{"formula": "CsCuZnTiS₄", "sg": "P2", "xc": "HSEsol", "total magnetic moment per atom [μB per atom]": 0.00}
{"formula": "La₃Al₂Sn₂", "sg": "Immm", "xc": "r2SCAN", "total magnetic moment per atom [μB per atom]": 0.00}
{"formula": "Sc₅In₃", "sg": "P6₃/mcm", "xc": "r2SCAN", "total magnetic moment per atom [μB per atom]": 0.00}
{"formula": "HfTaN₃", "sg": "Pnma", "xc": "r2SCAN", "total magnetic moment per atom [μB per atom]": 0.00}
{"formula": "Th3P4-type U₃Sb₄", "xc": "r2SCAN+rVV10", "total magnetic moment per atom [μB per atom]": 0.34, "lab value": "saturation moment per atom 0.686 μB (Th3P4 type)"}
{"formula": "Cd5P2I4", "sg": "P31m", "xc": "r2SCAN+rVV10", "total magnetic moment per atom [μB per atom]": 0.00}
{"formula": "Ba₃V₂O₃S₄", "sg": "P6₃", "xc": "r2SCAN", "total magnetic moment per atom [μB per atom]": 0.17}
{"formula": "ScTi₂Al₄", "sg": "I4/mmm", "xc": "r2SCAN", "total magnetic moment per atom [μB per atom]": 0.00}
{"formula": "LiHgI3", "sg": "Cmc21", "xc": "HSE06+D3", "total magnetic moment per atom [μB per atom]": 0.00}
{"formula": "LiMo₂(PO₄)₃", "sg": "C2", "xc": "r2SCAN+U", "total magnetic moment per atom [μB per atom]": 0.00}
{"formula": "V₃SnN", "sg": "Cmcm", "xc": "r2SCAN", "total magnetic moment per atom [μB per atom]": 0.00}
{"formula": "Rb3Ti2Br9", "sg": "Cmc21", "xc": "r2SCAN+U+rVV10", "total magnetic moment per atom [μB per atom]": 0.14}